Simulation summary

When La₃ZnIn₃ intermetallic (C2/m) is calculated with r²SCAN, the electrons per atom (filled shells, La 5d) is 2.1, the band centre from the Fermi level (filled shells, La 5d) is -1.51 eV, the electrons per atom (filled shells, La 4f) is 0.1, the band centre from the Fermi level (filled shells, La 4f) is -0.94 eV, the electrons per atom (filled shells, Zn 3d) is 9.9 and the band centre from the Fermi level (filled shells, Zn 3d) is -7.20 eV.